Computed values

- GeSSe [P21/c, #14]: PET-MAD-S 1.6+D3(BJ) (machine-learned potential) volume 25.8 A^3/atom